Calculated properties

We ran r²SCAN+rVV10 on chalcopyrite AgGaSe₂ [No. 122] and found that its magnetic moment per formula unit is 0.00 μB.
We ran r²SCAN+U on BaCrCl₄ [No. 140] and found that its magnetic moment per formula unit is 0.00 μB.
When CdIn₂GeN₄ [No. 82] is calculated with r²SCAN+rVV10, the magnetic moment per formula unit is 0.00 μB.
We ran GGA-PBEsol on UAsSe [No. 129] and found that its magnetic moment per formula unit is 2.22 μB.